crystal & symmetry & method & result \\
\hline
CaMnNaO4 & No. 43 & r2SCAN+U & cell volume V (Z = 8) 765.0 Å³ \\
cubic Laves phase LaOs2 & - & PET-MAD-S 1.6 (machine-learned potential) & cell volume V (24 atoms) 459.2 Å³ \\
Pd3Au3Sb2 & R-3m & MACE-MPA-0 (machine-learned potential) & cell volume V (hexagonal axes) 449.3 Å³; number of formula units Z 3; volume per atom 18.72 Å³ \\
Mg2C (dimagnesium carbide) & No. 225 & DFT-PBEsol & cell volume V 159.4 Å³; number of atoms in the cell 12 \\
O6OsScTi & No. 1 & r2SCAN+U & cell volume V (Z = 2) 194.4 Å³ \\
HfO8Zr3 & No. 121 & DFT-PBEsol & cell volume V 264.5 Å³; number of formula units Z 2 \\
ErAu2 & I4/mmm & rev-vdW-DF2 & cell volume V (Z = 2) 121.3 Å³ \\
Cr2MoO9 & Cmmm & PW91 & cell volume V (24 atoms) 328.6 Å³; volume per atom 13.69 Å³ \\
BaBiSr & No. 129 & vdW-DF2 & cell volume V (Z = 2) 273.2 Å³; volume per atom 45.54 Å³ \\
Ca2SnZn2 & No. 65 & DFT-r2SCAN & cell volume V (10 atoms) 235.8 Å³ \\
BiFr2NpO6 & No. 225 & DFT-r2SCAN & cell volume V (40 atoms) 714.4 Å³ \\
NaGaP2Se3S3 & P1 & HSE06+D3 & cell volume V (10 atoms) 231.2 Å³; volume per atom 23.12 Å³ \\